compound  symmetry  method  result
trigonal K₂CeAs₂O₆  P3̄m1, trigonal  r2SCAN + SOC  spin splitting ΔE_VB 0.00 meV; valence-band spin-splitting constant 0.00 eV Å; CB spin splitting 0.00 meV; spin-splitting coefficient α_CB 0.00 eV Å
monoclinic CaN₂Br₂  C2/m, monoclinic  r2SCAN + SOC  spin splitting ΔE_VB 0.00 meV; valence-band spin-splitting constant 0.00 eV Å; CB spin splitting 0.00 meV; spin-splitting coefficient α_CB 0.00 eV Å
Rb6Ta4S25  C2/c  r2SCAN + SOC  spin splitting ΔE_VB 0.00 meV; valence-band spin-splitting constant 0.00 eV Å; CB spin splitting 0.00 meV; spin-splitting coefficient α_CB 0.00 eV Å
triclinic C₁₂H₁₀ClFN₂O₂  P1̄, triclinic  r2SCAN + SOC  spin splitting ΔE_VB 0.00 meV; valence-band spin-splitting constant 0.00 eV Å; CB spin splitting 0.00 meV; spin-splitting coefficient α_CB 0.00 eV Å
triclinic C₁₅H₁₀F₆S₂  P1̄, triclinic  r2SCAN + SOC  spin splitting ΔE_VB 0.00 meV; valence-band spin-splitting constant 0.00 eV Å; CB spin splitting 0.00 meV; spin-splitting coefficient α_CB 0.00 eV Å
orthorhombic SrAl₄O₇  Pmn2₁, orthorhombic  r2SCAN + SOC  spin splitting ΔE_VB 0.00 meV; CB spin splitting 0.00 meV
Y3Ag4AlS8  C2/m  r2SCAN + SOC  spin splitting ΔE_VB 0.00 meV; valence-band spin-splitting constant 0.00 eV Å; CB spin splitting 0.00 meV; spin-splitting coefficient α_CB 0.00 eV Å
hexagonal YHfCoAs₂  P6₃mc, hexagonal  r2SCAN + SOC  spin splitting ΔE_VB 31 meV; CB spin splitting 54 meV
RhSbS  P213  r2SCAN + SOC  spin splitting ΔE_VB 110 meV; CB spin splitting 11 meV
AlSiP  P3m1  r2SCAN + SOC  spin splitting ΔE_VB 0.00 meV; CB spin splitting 0.00 meV
TlS3Cl  P-1  r2SCAN + SOC  spin splitting ΔE_VB 0.00 meV; valence-band spin-splitting constant 0.00 eV Å; CB spin splitting 0.00 meV; spin-splitting coefficient α_CB 0.00 eV Å
orthorhombic ordered Rb₀.₅Na₂.₅P  Immm, orthorhombic  r2SCAN + SOC  spin splitting ΔE_VB 0.00 meV; valence-band spin-splitting constant 0.00 eV Å; CB spin splitting 0.00 meV; spin-splitting coefficient α_CB 0.00 eV Å